First-principles data

Compound; Space group; Theory; Remark; Result
triclinic C₁₈H₁₀CuN₄O₄; P1̄, no. 2; r2SCAN+rVV10; -; "stiffness coefficient c24 -0.5 GPa; stiffness coefficient c25 -1.1 GPa; stiffness coefficient c26 3.2 GPa; stiffness coefficient c34 9.0 GPa; stiffness coefficient c35 -0.3 GPa; stiffness coefficient c36 -3.4 GPa"
orthorhombic BaSr₂Fe₂N₄; Immm, no. 71; r2SCAN; elastically unstable; "stiffness coefficient c44 -22.9 GPa; stiffness coefficient c55 21.6 GPa; stiffness coefficient c66 27.1 GPa"
rhombohedral CaSc₂TiO₆; R3, no. 146; r2SCAN; -; "stiffness coefficient c11 305 GPa; stiffness coefficient c12 148 GPa; stiffness coefficient c13 103 GPa; stiffness coefficient c33 249 GPa; stiffness coefficient c44 73.2 GPa; stiffness coefficient c14 9.7 GPa"
monoclinic Sr₅Sn₄; C2/m, no. 12; r2SCAN; -; "stiffness coefficient c44 29.1 GPa; stiffness coefficient c55 24.7 GPa; stiffness coefficient c66 25.0 GPa; stiffness coefficient c15 -4.6 GPa; stiffness coefficient c25 2.1 GPa; stiffness coefficient c35 -11.0 GPa"
triclinic Y₄Ni₃MnO₁₂; P1̄, no. 2; r2SCAN+U; -; "stiffness coefficient c45 0.4 GPa; stiffness coefficient c46 1.2 GPa; stiffness coefficient c56 -2.2 GPa"
Ba5MgAg2; I4/mcm; r2SCAN; -; "stiffness coefficient c11 22.8 GPa; stiffness coefficient c12 15.6 GPa; stiffness coefficient c13 11.5 GPa; stiffness coefficient c33 22.7 GPa; stiffness coefficient c44 8.3 GPa; stiffness coefficient c66 8.1 GPa"
orthorhombic MgRh₆Al₅; Immm, no. 71; r2SCAN; -; "stiffness coefficient c44 117 GPa; stiffness coefficient c55 120 GPa; stiffness coefficient c66 117 GPa"
orthorhombic MgZnV₄O₁₀; Amm2, no. 38; r2SCAN+U; -; "stiffness coefficient c44 15.4 GPa; stiffness coefficient c55 34.9 GPa; stiffness coefficient c66 82.2 GPa"
hexagonal Yb₂Sn; P6₃/mmc, no. 194; r2SCAN; -; "stiffness coefficient c11 90.7 GPa; stiffness coefficient c12 44.0 GPa; stiffness coefficient c13 15.6 GPa; stiffness coefficient c33 79.8 GPa; stiffness coefficient c44 32.8 GPa"
orthorhombic DyMoC₂; Pnma, no. 62; r2SCAN; -; "stiffness coefficient c11 364 GPa; stiffness coefficient c12 142 GPa; stiffness coefficient c13 140 GPa; stiffness coefficient c22 301 GPa; stiffness coefficient c23 152 GPa; stiffness coefficient c33 359 GPa"
orthorhombic Zr₃CSb; Cmcm, no. 63; r2SCAN; -; "stiffness coefficient c11 245 GPa; stiffness coefficient c12 96.3 GPa; stiffness coefficient c13 92.9 GPa; stiffness coefficient c22 176 GPa; stiffness coefficient c23 108 GPa; stiffness coefficient c33 284 GPa"
K₂NaCuF₆ elpasolite; -; r2SCAN; -; "stiffness coefficient c11 108 GPa; stiffness coefficient c12 24.3 GPa; stiffness coefficient c44 24.9 GPa"